Simulation summary

Ac6CdGe2S14 (P3)
functional: r²SCAN+rVV10
Vzz(Cd): 1.19 ×10²¹ V/m²
EFG asymmetry parameter η at the Cd site: 0.00

HfFeRh4Zn2 (P4/mmm)
functional: r²SCAN
Vzz(Hf): 0.34 ×10²¹ V/m²
EFG asymmetry parameter η at the Hf site: 0.00
size of the Hf NMR quadrupolar coupling CQ: 27.4 MHz
maximum hafnium nuclear quadrupole resonance (NQR) frequency: 5.87 MHz
Vzz(Fe): 0.09 ×10²¹ V/m²
EFG asymmetry parameter η at the Fe site: 0.00